Calculations on Ge2STe (space group R3m) (-0.75% biaxial strain in the (0001) plane) with DFT (LDA) (remark: doubtful) yield a hole effective mass m$_h$* harmonically averaged over directions of 0.107 m_0.